Ag2HgSnTe2S2 (C2), (100) facet by r2SCAN+rVV10 -> surface energy 0.3 J/m2
Cs2NaYBr6 (P21/c) by r2SCAN+rVV10 -> energy above hull 0.0 meV/atom, cohesive energy 3.70 eV/atom, density 4.04 g/cm³ [expt.: Cs2NaYBr6 (Fm-3m): density = 3.9 g/cm³ (Ce-doped)]
orthorhombic ZnSiN2 (Pna21) by r2SCAN shifted to the HSE06 gap -> refractive index at long wavelengths 2.10, electronic permittivity 4.42, refractive index at 589 nm 2.14, birefringence at long wavelengths 0.031, birefringence at 589 nm 0.034, Abbe number 43 [expt.: ZnSiN2 (Pna21): refractive index = 2.205 (film, at 676.4 nm, along c, TE max guided mode, assumed to be n_z)]
Cs3CeSc2S6 (C2/m) by r2SCAN+rVV10 -> electron density of states mass 0.89 m_e, effective density of conduction states at 300 K 2.1e+19 per cm³, distance to the next conduction band of its spin 0.36 eV, distance to the conduction bottom of the other spin 0.04 eV, hole density of states mass 21 m_e, effective density of valence states at 300 K 2.3e+21 per cm³
Sb(0001)/AlSb(110) stack by r2SCAN+rVV10 (remark: this method failed a lab check: work of separation) -> work of separation 0.28 J/m²
Li2ZnF4 (R-3) by r2SCAN meta-GGA -> density 2.87 g/cm³, energy above competing phases 66 meV/atom, cohesive energy 4.02 eV/atom
Zr2NbRu (P4/mmm) by r2SCAN meta-GGA -> colour CIELAB (L*) 79, colour CIELAB (a*) 1, colour CIELAB (b*) 2, colour CIELAB (C*) 2
KZrSnF7 (Pmna) by r2SCAN meta-GGA (remark: without LO-TO splitting) -> highest zone-center phonon 557 cm-1
Tb(0001)/Ho(0001) stack by r2SCAN+rVV10 -> work of separation 2.55 J/m², shortest distance across 3.49 Å, contact potential 0.0105 eV
Cs3AlP2 (P21/c), (001) surface, ending in Cs over Cs, P, Cs, P, Cs, Cs and Al by r2SCAN+rVV10 -> empty surface states below conduction bottom 0.34 eV, tensile surface stress averaged over directions 0.2 N/m
CdZnO2 (Pna21), (100) facet, CdZnO termination above O, from the bulk band edges by r2SCAN meta-GGA -> surface electron affinity 5.3 eV
Ni3PdCu2Sn2 (Pn-3m) by DFT (PBEsol) -> density of states within about 0.4 eV of the Fermi level 0.550 states/eV per atom
FePd6 (C2/m) by r2SCAN meta-GGA -> states at the Fermi level 0.74 per eV per atom
Fe3Co (P4/nmm) by r2SCAN meta-GGA -> wavelength (dip in reflectance) 490 nm, reflectance (dip in reflectance) 51 %
MnRhVSe4 (P1) by r2SCAN meta-GGA -> bulk over shear modulus 1.88, longitudinal sound speed 4.17 km/s, transverse sound speed 2.32 km/s, mean sound speed 2.59 km/s, Debye temperature 284 K, minimum lattice thermal conductivity 0.67 W/(m K)
glassy Al2MgO4, O-site F, mean over sites by HSE06 hybrid DFT (remark: this method missed its lab check; a learned potential made the glass) -> vertical level above valence band (charge 0 to +1) 2.70 eV, vertical level below conduction band (charge 0 to +1) 2.46 eV
MoPd5Pt2 (Pbam) by r2SCAN meta-GGA -> mean Bader charge (Mo) 1.21 e, mean Bader charge (Pd) -0.07 e, mean Bader charge (Pt) -0.43 e
In2GaN3 (P-3m1), at 10 GPa by DFT (PBEsol) -> lowest optical phonon at the zone centre (negative if imaginary) 118.8 cm⁻¹, mean lattice thermal conductivity at 300 K 8.707 W/(m K), lattice thermal conductivity across the c axis at 300 K 8.168 W/(m K), lattice thermal conductivity along the c axis at 300 K 9.784 W/(m K), mean lattice thermal conductivity at 300 K with a single isotope of each element 8.728 W/(m K)
ZnTiO3(10−14) covered by Au(111) by r2SCAN+rVV10 -> spacing 1.92 Å
ScBr3 (R-3), at 600 K by r2SCAN+rVV10 -> frequency below which heat is carried in 100 nm grains (50%) 39 cm-1, frequency below which heat is carried in 100 nm grains (90%) 114 cm-1
Hf4NiIr3 (I4/mmm) by r2SCAN meta-GGA -> mean Bader charge (Hf) 1.71 e, mean Bader charge (Ni) -0.76 e, mean Bader charge (Ir) -2.03 e
Fe7CoRh6 (R-3) by r2SCAN meta-GGA -> volume 13 Å³/atom
BaPdGa (P213) by r2SCAN meta-GGA -> mean Bader basin volume (Ba) 29.3 Å³, mean Bader basin volume (Pd) 28.7 Å³, mean Bader basin volume (Ga) 23.8 Å³
Pb2Pt3O8 (R-3m) by r2SCAN meta-GGA -> shear modulus 31 GPa, Young's modulus 83 GPa